Computed values

tetragonal La₂NiAs₂ (I4/mmm) | PBEsol | formation energy from the elements: -0.97 eV per atom
SrAgCuZn (R3m) | r2SCAN | formation energy from the elements: -0.17 eV per atom
monoclinic Ag₃InS₃ (P2₁/c) | r2SCAN | formation energy from the elements: -0.33 eV per atom
orthorhombic Zr₄In₂AlGa (Cmmm), SL with (m, n) = (1, 1) | r2SCAN | formation energy from the elements: -0.45 eV per atom
NiV2Se4 (P-3m1) | r2SCAN+rVV10 | formation energy from the elements: -0.76 eV per atom
monoclinic Li₂AuCd₂ (C2/m) | r2SCAN | formation energy from the elements: -0.36 eV per atom
cubic SbGaH₆ (Fm3̄m) | HSE06 (remark: doubtful: it includes the strain energy of another functional's geometry) | formation energy from the elements: 0.39 eV per atom
MgZnSb2 (P4/nmm) | r2SCAN+rVV10 | formation energy from the elements: -0.05 eV per atom
tetragonal Ti₅Ta₂FeCo₂ (P4/mbm) | r2SCAN | formation energy from the elements: -0.10 eV per atom
trigonal ZrVNb₂N₄ (P3m1) | HSE06 | formation energy from the elements: -1.29 eV per atom
monoclinic BiSbSe₃ (P2₁/m) | HSE06 | formation energy from the elements: -0.29 eV per atom
monoclinic Fe(SeO₃)F (P2₁/c) | r2SCAN+U | formation energy from the elements: -1.53 eV per atom
magnesite (MgCO₃) (R3̄c) | rev-vdW-DF2 | formation energy from the elements: -2.17 eV per atom [experimental value: formation enthalpy = -1095.8 kJ/mol, or -2.2714 eV/atom (298 K)]
trigonal Sc₄In₂O₉ (P3̄c1) | r2SCAN | formation energy from the elements: -3.15 eV per atom
orthorhombic Eu₃Mn₂AmO₈ (Amm2) | r2SCAN+U | formation energy from the elements: -2.89 eV per atom
cubic PbS (Pm3̄m) | r2SCAN | formation energy from the elements: -0.40 eV per atom [experimental value: PbS (Fm-3m): formation enthalpy = -98 kJ/mol (298 K)]